First-principles data

1. AgMg2AlTe4 (I-42m), N on Te's site: r2SCAN+rVV10 with HSE06 band edges charge-state transition level (0/-1) referenced to the VBM 0.16 eV, charge-state transition level (0/-1) under the CBM 2.51 eV
2. strontium phosphide (I-42d, No. 122): phonons at Γ and the response to a field (r2SCAN+rVV10) static dielectric constant used in AMSET 17.7, effective polar phonon frequency in energy units 28 meV
3. ScCrF6 (Fm-3m, No. 225): r2SCAN+U single-crystal elastic constant C11 285 GPa, single-crystal elastic constant C12 21.6 GPa, single-crystal elastic constant C44 23.4 GPa
4. VNi2Pt (I4/mmm): r2SCAN meta-GGA DOS at EF with SOC 0.69 per eV per atom, atomisation energy per atom including spin-orbit effects 5.07 eV atom⁻¹
5. SrPd3Ga4 (P4/mmm, No. 123): r2SCAN meta-GGA number of electrons in occupied 4d states per Pd atom 9.3, Pd 4d-band center vs. EF (occupied states) -3.48 eV, number of electrons in occupied 4s states per Ga atom 1.2, Ga 4s-band center vs. EF (occupied states) -6.39 eV, number of electrons in occupied 4p states per Ga atom 2.1, Ga 4p-band center vs. EF (occupied states) -3.24 eV
6. a-SiCaYOxNy (Si:Ca:Y = 72:17:11, O:N = 67:33): r2SCAN+rVV10 (remark: a learned potential made the glass; this method failed its lab check; its conductivities tend to be low) Allen-Feldman thermal conductivity at 300 K 0.838 W/m-K, thermal diffusivity α at 300 K 0.427 mm²/s
7. K2Co(CO3)2·4H2O (P21/c), (10-2) surface, ending in H over K: r2SCAN+U+rVV10 E_surf 0.39 J/m^2
8. BaCuMnS3 (Cmcm, No. 63): r2SCAN meta-GGA (remark: has imaginary modes; without LO-TO splitting) highest Γ-point phonon frequency 307 1/cm
9. film of FeNi(100) on ZnFe2O4(110): r2SCAN+rVV10 minimum interfacial distance 1.85 angstrom, interfacial dipole energy -1.00 eV
10. W3MoSe4S4 (P-6m2, No. 187): r2SCAN+rVV10 and r2SCAN (remark: signs depend on the cell's orientation) piezoelectric stress coefficient e22 -0.04 C/m²
11. ZnInF4 (P1, No. 1): r2SCAN meta-GGA (remark: signs depend on the cell's orientation) Pockels tensor component r61 -1.92 pm/V, Pockels tensor component r21 -1.68 pm/V, Pockels tensor component r13 -1.54 pm/V, Pockels tensor component r11 -0.79 pm/V, Pockels tensor component r41 0.72 pm/V, Pockels tensor component r33 0.62 pm/V
12. Ca2LaTaN4 (Pmn21, No. 31), mobile electrons: r2SCAN+SOC Seebeck coefficient at 300 K and a carrier concentration of 1e+18 cm⁻³ -522 μV K⁻¹, Seebeck coefficient at 300 K and a carrier concentration of 1e+19 cm⁻³ -325 μV K⁻¹, Seebeck coefficient at 300 K and a carrier concentration of 1e+20 cm⁻³ -144 μV K⁻¹, Seebeck coefficient at 300 K and a carrier concentration of 1e+21 cm⁻³ -44 μV K⁻¹
13. Nb4MnC4 (I4/m), (100) surface: r2SCAN meta-GGA E_surf 2.16 J/m^2
14. KBaUCl6 (P-31c, No. 163): r2SCAN+U shifted to the HSE06 gap refractive index perpendicular to the c axis at 589 nm 1.69, c-axis refractive index at 589 nm 1.65
15. LiSnF3 (R3m, No. 160): r2SCAN shifted to the HSE06 gap direct optical absorption onset E_onset at 1 μm⁻¹ 5.21 eV, theoretical absorption onset energy minus bandgap 0.32 eV, direct optical absorption onset E_onset at 10 μm⁻¹ 5.27 eV, direct contribution to the absorption coefficient at 589 nm 0.00 per μm, ideal solar cell efficiency for a 0.5 μm thick absorber with direct absorption only 0.0 %
16. film of Sb2Te(0001) on Sr3GaN3(0001): r2SCAN+rVV10 (remark: this method failed a lab check: work of separation) work of separation 0.610 J/m^2
17. a-Zr0.72Ta0.28O2.14: r2SCAN+rVV10 (remark: a learned potential made the glass) mass density 6.28 g/cm³
18. Zr3Ir2In3 (P-62m, No. 189): SevenNet-l3i5 (machine-learned potential) atomic volume 20.7 Å³/atom
19. a-Ge0.24As0.11Sb0.34Te0.31: r2SCAN with HSE06's shift (remark: a learned potential made the glass) real part of the refractive index at 1550 nm 5.375
20. Sr2CaCu2 (P4/mbm, No. 127), neutral boron in an interstitial position, 30-atom supercell: HSE06 hybrid DFT density of states within about 0.4 eV of the Fermi energy 0.544 states/eV per atom
21. gamma2′-AuCd: r2SCAN meta-GGA color coordinate L* 92, color coordinate a* -2, b* value -1, C* 2
22. La3Mg3Al8 (Immm, No. 71): r2SCAN meta-GGA ε2^inter(3 eV) 16, ε2^inter(5 eV) 6.0
23. ordered Ta0.4Nb0.6 (C2/m, No. 12): r2SCAN meta-GGA N(EF) 1.24 per eV per atom
24. NbMo4(010) slab (Fmmm, No. 69), 9.0 Å thick film: HSE06 hybrid DFT (remark: doubtful: it includes the strain energy of another functional's geometry) E_surf 3.09 J/m^2
25. YPdSi (Pmmn): r2SCAN meta-GGA atomic volume 18.7 Å³/atom
26. LaCo4Ga6 (P-6m2, No. 187): r2SCAN meta-GGA ΔEf -0.21 eV atom⁻¹
27. ordered Sn0.25Si0.75 (Cmcm, No. 63): AM05 atomic volume 23.2 Å³/atom
28. Am5V2O12 (C2/m, No. 12): r2SCAN+U vanadium electric field gradient (Vzz) 4.86 ×10²¹ V/m², electric field gradient asymmetry η at the vanadium nucleus 0.01, abs(CQ) for V 6.11 MHz, V NQR frequency ν_NQR (highest line) 1.31 MHz
29. C18H18Cl2N2O2 (P-1, No. 2): r2SCAN+rVV10 electron DOS effective mass 4.5 m_e, effective conduction band density of states (300 K) 2.4e+20 per cm³, spacing of the two lowest CBs 0.10 eV, effective mass (holes) 3.2 m_e, hole density-of-states effective mass 6.3 m_e, valence band effective density of states Nv at 300 K 3.9e+20 per cm³
30. zirconium nitride (P-62m, No. 189), (0001) in-plane biaxial strain of -1.2%: HSE06 hybrid DFT (remark: without LO-TO splitting) highest Γ-point phonon frequency 736 1/cm
31. Sr2PdRhO6 (C2/m, No. 12): r2SCAN meta-GGA strontium electric field gradient (Vzz) -7.40 ×10²¹ V/m², electric field gradient asymmetry η at the strontium nucleus 0.59, abs(CQ) for Sr 54.6 MHz, Sr NQR frequency ν_NQR (highest line) 8.84 MHz, rhodium electric field gradient (Vzz) -7.48 ×10²¹ V/m², electric field gradient asymmetry η at the rhodium nucleus 0.07
32. Ca2LaInSe4 (P2/m), at 600 K: r2SCAN+rVV10 (remark: These force constants put the top of the spectrum at 230 cm⁻¹, where frozen waves give 243, so the fit is doubtful) 50% thermal conductivity accumulation frequency at 100 nm grain size 45 1/cm, 90% thermal conductivity accumulation frequency at 100 nm grain size 115 1/cm